Computed values

At the HSE06 + spin-orbit coupling level, mobile holes (h⁺) in cesium tetradecahydrononaborate (P-1) (remark: The holes are so heavy that they may hop rather than move in bands, which the calculation assumes) shows a Seebeck coefficient (1e+18 cm⁻³ doping, 600 K) of 770 μV/K, a Seebeck coefficient (1e+19 cm⁻³ doping, 600 K) of 572 μV/K, a Seebeck coefficient (1e+20 cm⁻³ doping, 600 K) of 372 μV/K and a Seebeck coefficient (1e+21 cm⁻³ doping, 600 K) of 167 μV/K. According to r2SCAN + spin-orbit coupling, electron carriers in Sb₂Se₂S (R3m) (remark: The undoped crystal's own electrons and holes change the coefficient by 10 μV/K or more up to 10¹⁸ per cm³ at 600 K and up to 10¹⁹ at 900 K, and the second set's often at heavier doping and lower temperature too. Those values hang on the gap, and on giving electrons and holes the same relaxation time. r2SCAN usually makes a gap too narrow. HSE06 gives these bands a gap of 0.55 eV) has a Seebeck coefficient (1e+18 cm⁻³ doping, 600 K) of -266 μV/K, a Seebeck coefficient (1e+19 cm⁻³ doping, 600 K) of -261 μV/K and a Seebeck coefficient (1e+20 cm⁻³ doping, 600 K) of -115 μV/K. At the r2SCAN + spin-orbit coupling level, mobile holes (h⁺) in iridium triantimonide (Im-3) (remark: The undoped crystal's own electrons and holes change the coefficient by 10 μV/K or more up to 10¹⁸ per cm³ at 600 K and up to 10¹⁸ at 900 K, and the second set's often at heavier doping and lower temperature too. Those values hang on the gap, and on giving electrons and holes the same relaxation time. HSE06 gives these bands a gap of 0.70 eV) shows a Seebeck coefficient (1e+18 cm⁻³ doping, 600 K) of 257 μV/K, a Seebeck coefficient (1e+19 cm⁻³ doping, 600 K) of 117 μV/K and a Seebeck coefficient (1e+20 cm⁻³ doping, 600 K) of 50 μV/K. At the r2SCAN + spin-orbit coupling level, mobile holes (h⁺) in ordered Hf₀.₅Ti₀.₅S₂ (C2/m) (remark: The undoped crystal's own electrons and holes change the coefficient by 10 μV/K or more up to 10¹⁸ per cm³ at 600 K and up to 10¹⁹ at 900 K, and the second set's often at heavier doping and lower temperature too. Those values hang on the gap, and on giving electrons and holes the same relaxation time. r2SCAN usually makes a gap too narrow. HSE06 gives these bands a gap of 1.09 eV) shows a Seebeck coefficient (1e+18 cm⁻³ doping, 600 K) of 329 μV/K, a Seebeck coefficient (1e+19 cm⁻³ doping, 600 K) of 452 μV/K, a Seebeck coefficient (1e+20 cm⁻³ doping, 600 K) of 266 μV/K and a Seebeck coefficient (1e+21 cm⁻³ doping, 600 K) of 99 μV/K. At the HSE06 + spin-orbit coupling level, holes in YPSe2S2 (P-1) shows a Seebeck coefficient (1e+18 cm⁻³ doping, 600 K) of 710 μV/K, a Seebeck coefficient (1e+19 cm⁻³ doping, 600 K) of 512 μV/K, a Seebeck coefficient (1e+20 cm⁻³ doping, 600 K) of 316 μV/K and a Seebeck coefficient (1e+21 cm⁻³ doping, 600 K) of 129 μV/K. According to HSE06 + spin-orbit coupling, mobile holes (h⁺) in Pt₅InAs (platinum indium arsenide) (P4/mmm) has a Seebeck coefficient (1e+18 cm⁻³ doping, 600 K) of -4 μV/K, a Seebeck coefficient (1e+19 cm⁻³ doping, 600 K) of -3 μV/K, a Seebeck coefficient (1e+20 cm⁻³ doping, 600 K) of -3 μV/K and a Seebeck coefficient (1e+21 cm⁻³ doping, 600 K) of 5 μV/K. According to HSE06 + spin-orbit coupling, electron carriers in Rb₂O₂H₂SeCl₄ (Cmc2₁) has a Seebeck coefficient (1e+18 cm⁻³ doping, 600 K) of -706 μV/K, a Seebeck coefficient (1e+19 cm⁻³ doping, 600 K) of -507 μV/K, a Seebeck coefficient (1e+20 cm⁻³ doping, 600 K) of -310 μV/K and a Seebeck coefficient (1e+21 cm⁻³ doping, 600 K) of -120 μV/K. According to r2SCAN + spin-orbit coupling, holes in Ca4ZnO5 (I4) has a Seebeck coefficient (1e+18 cm⁻³ doping, 600 K) of 838 μV/K, a Seebeck coefficient (1e+19 cm⁻³ doping, 600 K) of 640 μV/K, a Seebeck coefficient (1e+20 cm⁻³ doping, 600 K) of 441 μV/K and a Seebeck coefficient (1e+21 cm⁻³ doping, 600 K) of 242 μV/K. At the HSE06 + spin-orbit coupling level, electron carriers in MoTeO₆ (R-3) shows a Seebeck coefficient (1e+18 cm⁻³ doping, 600 K) of -630 μV/K, a Seebeck coefficient (1e+19 cm⁻³ doping, 600 K) of -433 μV/K, a Seebeck coefficient (1e+20 cm⁻³ doping, 600 K) of -241 μV/K and a Seebeck coefficient (1e+21 cm⁻³ doping, 600 K) of -90 μV/K. According to r2SCAN + spin-orbit coupling, mobile holes (h⁺) in C₂H₄N₈O₂Rb₂ (P2₁/c) (remark: The holes are so heavy that they may hop rather than move in bands, which the calculation assumes) has a Seebeck coefficient (1e+18 cm⁻³ doping, 600 K) of 756 μV/K, a Seebeck coefficient (1e+19 cm⁻³ doping, 600 K) of 558 μV/K, a Seebeck coefficient (1e+20 cm⁻³ doping, 600 K) of 358 μV/K and a Seebeck coefficient (1e+21 cm⁻³ doping, 600 K) of 151 μV/K. According to HSE06 + spin-orbit coupling, electron carriers in Sr₅Bi₂Te₂S₆ (P-3m1) has a Seebeck coefficient (1e+18 cm⁻³ doping, 600 K) of -361 μV/K, a Seebeck coefficient (1e+19 cm⁻³ doping, 600 K) of -168 μV/K and a Seebeck coefficient (1e+20 cm⁻³ doping, 600 K) of -61 μV/K. According to r2SCAN + spin-orbit coupling, holes in AgCuIn2Sn2S8 (Imm2) (remark: The undoped crystal's own electrons and holes change the coefficient by 10 μV/K or more up to 10¹⁸ per cm³ at 600 K and up to 10¹⁹ at 900 K, and the second set's often at heavier doping and lower temperature too. Those values, of which some even have their sign reversed, hang on the gap, and on giving electrons and holes the same relaxation time. r2SCAN usually makes a gap too narrow. HSE06 gives these bands a gap of 1.38 eV) has a Seebeck coefficient (1e+18 cm⁻³ doping, 600 K) of 709 μV/K, a Seebeck coefficient (1e+19 cm⁻³ doping, 600 K) of 584 μV/K, a Seebeck coefficient (1e+20 cm⁻³ doping, 600 K) of 386 μV/K and a Seebeck coefficient (1e+21 cm⁻³ doping, 600 K) of 187 μV/K. According to HSE06 + spin-orbit coupling, holes in BaSrMgWO6 (F-43m) has a Seebeck coefficient (1e+18 cm⁻³ doping, 600 K) of 814 μV/K, a Seebeck coefficient (1e+19 cm⁻³ doping, 600 K) of 615 μV/K, a Seebeck coefficient (1e+20 cm⁻³ doping, 600 K) of 417 μV/K and a Seebeck coefficient (1e+21 cm⁻³ doping, 600 K) of 222 μV/K. At the r2SCAN + spin-orbit coupling level, mobile holes (h⁺) in Mg₃Nb₆O₁₁ (magnesium niobium oxide) (P-3m1) (remark: The undoped crystal's own electrons and holes change the coefficient by 10 μV/K or more up to 10¹⁹ per cm³ at 600 K and up to 10²⁰ at 900 K, and the second set's often at heavier doping and lower temperature too. Those values, of which some even have their sign reversed, hang on the gap, and on giving electrons and holes the same relaxation time. r2SCAN usually makes a gap too narrow. HSE06 gives these bands a gap of 1.20 eV) shows a Seebeck coefficient (1e+18 cm⁻³ doping, 600 K) of -27 μV/K, a Seebeck coefficient (1e+19 cm⁻³ doping, 600 K) of 363 μV/K, a Seebeck coefficient (1e+20 cm⁻³ doping, 600 K) of 336 μV/K and a Seebeck coefficient (1e+21 cm⁻³ doping, 600 K) of 164 μV/K. According to r2SCAN + spin-orbit coupling, electron carriers in stibiocolumbite (NbSbO₄) has a Seebeck coefficient (1e+18 cm⁻³ doping, 600 K) of -799 μV/K, a Seebeck coefficient (1e+19 cm⁻³ doping, 600 K) of -600 μV/K, a Seebeck coefficient (1e+20 cm⁻³ doping, 600 K) of -402 μV/K and a Seebeck coefficient (1e+21 cm⁻³ doping, 600 K) of -205 μV/K. According to HSE06 + spin-orbit coupling, mobile holes (h⁺) in Ba₂P₇Br (P2₁/m) has a Seebeck coefficient (1e+18 cm⁻³ doping, 600 K) of 639 μV/K, a Seebeck coefficient (1e+19 cm⁻³ doping, 600 K) of 441 μV/K, a Seebeck coefficient (1e+20 cm⁻³ doping, 600 K) of 248 μV/K and a Seebeck coefficient (1e+21 cm⁻³ doping, 600 K) of 77 μV/K. At the r2SCAN + spin-orbit coupling level, mobile holes (h⁺) in BiInAl₂S₆ (bismuth indium aluminum sulfide) (C2/c) shows a Seebeck coefficient (1e+18 cm⁻³ doping, 600 K) of 615 μV/K, a Seebeck coefficient (1e+19 cm⁻³ doping, 600 K) of 418 μV/K, a Seebeck coefficient (1e+20 cm⁻³ doping, 600 K) of 227 μV/K and a Seebeck coefficient (1e+21 cm⁻³ doping, 600 K) of 77 μV/K. According to HSE06 + spin-orbit coupling, mobile holes (h⁺) in scandium iodate (R-3) (remark: The holes are so heavy that they may hop rather than move in bands, which the calculation assumes) has a Seebeck coefficient (1e+18 cm⁻³ doping, 600 K) of 819 μV/K, a Seebeck coefficient (1e+19 cm⁻³ doping, 600 K) of 621 μV/K, a Seebeck coefficient (1e+20 cm⁻³ doping, 600 K) of 422 μV/K and a Seebeck coefficient (1e+21 cm⁻³ doping, 600 K) of 223 μV/K. According to r2SCAN + spin-orbit coupling, mobile holes (h⁺) in zinc zirconate (R-3c) has a Seebeck coefficient (1e+18 cm⁻³ doping, 600 K) of 802 μV/K, a Seebeck coefficient (1e+19 cm⁻³ doping, 600 K) of 604 μV/K, a Seebeck coefficient (1e+20 cm⁻³ doping, 600 K) of 408 μV/K and a Seebeck coefficient (1e+21 cm⁻³ doping, 600 K) of 222 μV/K. According to HSE06 + spin-orbit coupling, mobile holes (h⁺) in Sr₂LaGaO₅ (strontium lanthanum gallium oxide) (Fmmm) has a Seebeck coefficient (1e+18 cm⁻³ doping, 600 K) of 699 μV/K, a Seebeck coefficient (1e+19 cm⁻³ doping, 600 K) of 501 μV/K, a Seebeck coefficient (1e+20 cm⁻³ doping, 600 K) of 307 μV/K and a Seebeck coefficient (1e+21 cm⁻³ doping, 600 K) of 141 μV/K. At the HSE06 + spin-orbit coupling level, electron carriers in KLi₆BiO₆ (potassium lithium bismuth oxide) (R-3m) shows a Seebeck coefficient (1e+18 cm⁻³ doping, 600 K) of -502 μV/K, a Seebeck coefficient (1e+19 cm⁻³ doping, 600 K) of -306 μV/K and a Seebeck coefficient (1e+20 cm⁻³ doping, 600 K) of -131 μV/K. At the HSE06 + spin-orbit coupling level, holes in TeS2 (C2) shows a Seebeck coefficient (1e+18 cm⁻³ doping, 600 K) of 627 μV/K, a Seebeck coefficient (1e+19 cm⁻³ doping, 600 K) of 429 μV/K, a Seebeck coefficient (1e+20 cm⁻³ doping, 600 K) of 236 μV/K and a Seebeck coefficient (1e+21 cm⁻³ doping, 600 K) of 81 μV/K. At the HSE06 + spin-orbit coupling level, holes in TlPd3O4 (Fm-3m) shows a Seebeck coefficient (1e+18 cm⁻³ doping, 600 K) of 706 μV/K, a Seebeck coefficient (1e+19 cm⁻³ doping, 600 K) of 508 μV/K, a Seebeck coefficient (1e+20 cm⁻³ doping, 600 K) of 312 μV/K and a Seebeck coefficient (1e+21 cm⁻³ doping, 600 K) of 136 μV/K. At the r2SCAN + spin-orbit coupling level, electrons in Mg2B2O5 (P-1) shows a Seebeck coefficient (1e+18 cm⁻³ doping, 600 K) of -491 μV/K, a Seebeck coefficient (1e+19 cm⁻³ doping, 600 K) of -296 μV/K and a Seebeck coefficient (1e+20 cm⁻³ doping, 600 K) of -123 μV/K.